DFT results

According to r2SCAN meta-GGA, Ga3PdLa2 [P63/mmc] has an energy above the convex hull of 106 meV atom⁻¹, a cohesive energy (E_coh) of 4.16 eV/atom, a density of states at the Fermi level of 0.44 per eV per atom, an unenhanced Sommerfeld coefficient γ of 6.24 mJ/(mol K²) and a theoretical density of 7.82 g/cc.
According to r2SCAN meta-GGA, MnRh8Pt2 [C2/m] has an energy above the convex hull of 65 meV atom⁻¹, a cohesive energy (E_coh) of 5.38 eV/atom, a density of states at the Fermi level of 1.26 per eV per atom, an unenhanced Sommerfeld coefficient γ of 32.8 mJ/(mol K²), a theoretical density of 13.68 g/cc and a formation enthalpy with spin-orbit coupling of -0.101 eV/atom.
At the r2SCAN meta-GGA level, Pd8Pt2Zn [C2/m] shows an energy above the convex hull of 7 meV atom⁻¹, a cohesive energy (E_coh) of 4.30 eV/atom, a density of states at the Fermi level of 1.33 per eV per atom, an unenhanced Sommerfeld coefficient γ of 34.5 mJ/(mol K²), a theoretical density of 13.32 g/cc and a formation enthalpy with spin-orbit coupling of -0.151 eV/atom.
According to r2SCAN meta-GGA, BiRh4Sb12 [Im-3] has an energy above the convex hull of 87 meV atom⁻¹, a cohesive energy (E_coh) of 3.54 eV/atom, a density of states at the Fermi level of 0.26 per eV per atom, an unenhanced Sommerfeld coefficient γ of 10.5 mJ/(mol K²), a theoretical density of 8.38 g/cc and a formation enthalpy with spin-orbit coupling of -0.346 eV/atom.